SiPdGe [P4/nmm] by PBE → cell volume (Z = 2) 99.84 Å³
YSO [Cmce] by SG4 → cell volume (24 atoms) 385.1 Å³
TaNi2Al3 [P4/mmm] by HSE06 → cell volume 79.82 Å³, number of formula units Z 1
KAuBr2 [P63/mmc] by HISS+SOC → cell volume (8 atoms) 361.9 Å³
PdAl$_2$ [Fm$\bar{3}$m] by EAM (force field) → cell volume 221.5 Å³, number of formula units Z 4, volume per atom 18.46 Å³
Zr3AlC2 MAX phase [P63/mmc] by PBE → cell volume 192.4 Å³, number of atoms in the cell 12
rock-salt RbI [Fm$\bar{3}$m] by PBE → cell volume 419.8 Å³, number of formula units Z 4
Lu5Pb3 [P63/mcm] by r2SCAN → cell volume 432.3 Å³, number of atoms in the cell 16
Zr2Ta2O9 [Cmmm] by HSE06 → cell volume 363.2 Å³, number of formula units Z 2
KNaZnCdSbAs [P3m1] by LDA → cell volume 151.8 Å³, number of formula units Z 1
Nb$_5$B$_2$P [I4/mcm] by PBEsol → cell volume (Z = 4) 434.9 Å³
La$_2$GaTe [R$\bar{3}$m] by r2SCAN → cell volume (hexagonal axes) 396.1 Å³, number of atoms in the cell 12
T′-Nd$_2$CuO$_4$ by r2SCAN+D3 → cell volume 189.4 Å³, number of formula units Z 2, volume per atom 13.53 Å³
SrCrFeO$_4$ [Cmc2$_1$] by PBE+U → cell volume 829.9 Å³, number of formula units Z 8
K$_4$V$_2$O$_7$ [C2/m] by r2SCAN → cell volume (26 atoms) 451.1 Å³
BaPb2F6 [P-31m] by r2SCAN → cell volume (9 atoms) 190.2 Å³
LiAlI$_4$ [I$\bar{4}$] by r2SCAN+D3(BJ)-ATM (remark: doubtful: it relaxed to a cell whose proportions differ from the given one's by over 8%) → cell volume 469.0 Å³, number of atoms in the cell 12
BaPt5 [P6/mmm] by r2SCAN → cell volume 116.2 Å³, number of atoms in the cell 6, volume per atom 19.37 Å³
Y$_2$Pt$_7$Ga$_{12}$ [P$\bar{6}$] by r2SCAN → cell volume 354.9 Å³, number of atoms in the cell 21
BiCdO2At [P21/m] by r2SCAN+rVV10 → cell volume (10 atoms) 226.2 Å³
Cd$_2$STe [R3m] by Stillinger-Weber (force field) → cell volume (hexagonal axes, 12 atoms) 349.6 Å³
PbSn$_3$S$_4$ [Cmmm] by HISS+SOC → cell volume 399.9 Å³, number of formula units Z 2
Na2AgPS4 [I-4] by PBEsol → cell volume (16 atoms) 347.0 Å³
MgZn [P$\bar{6}$m2] by PBE → cell volume 37.09 Å³, number of atoms in the cell 2
Al$_4$P$_3$As [Amm2] by PBE → cell volume 348.8 Å³, number of formula units Z 2
NbTi3P2 [I4mm] by optB88-vdW → cell volume 180.5 Å³, number of formula units Z 2
Sn$_2$PbSi [R3m] by r2SCAN → cell volume (hexagonal axes, 24 atoms) 782.3 Å³, volume per atom 32.59 Å³
HfRuN2 [P-6m2] by PBE → cell volume (Z = 1) 44.10 Å³
Hf$_2$Zr$_2$Si$_4$SeS$_3$ [I4mm] by PET-OMAD-S (machine-learned potential) → cell volume 401.7 Å³, number of formula units Z 2
C15 NbCo2 [Fd-3m] by PBEsol → cell volume 293.5 Å³, number of atoms in the cell 24
PrAsSe [P4/nmm] by r2SCAN → cell volume (6 atoms) 148.2 Å³
MgAg [Pm$\bar{3}$m] by r2SCAN → cell volume 35.84 Å³, number of atoms in the cell 2, volume per atom 17.92 Å³